Simulation summary

[GFN1-xTB (tight binding)] PbSi6C5Ge2 [R3m, No. 160]: cell volume (hexagonal axes, 42 atoms) = 649.1 Å³
[r2SCAN+rVV10] Ta3TeCl7 [P-3m1, No. 164]: cell volume = 516.6 Å³, number of formula units Z = 2
[GGA-PBEsol] TaZr2W3C3 [P3m1, No. 156]: cell volume (9 atoms) = 123.3 Å³
[r²SCAN] Ag2TlBSe4 [I-4]: cell volume (16 atoms) = 385.2 Å³
[GGA-PBEsol] Ag2CuSn [Pmmm, No. 47]: cell volume = 67.28 Å³, number of atoms in the cell = 4
[r2SCAN+SOC] chalcopyrite CuGaS2 [I-42d]: cell volume (Z = 4) = 297.4 Å³
[PET-OMat-S (machine-learned potential)] RhTi3 [Pm-3m]: cell volume (Z = 1) = 63.90 Å³
[r²SCAN] Na2ScInSe4 [P2/m, No. 10]: cell volume = 188.2 Å³, number of atoms in the cell = 8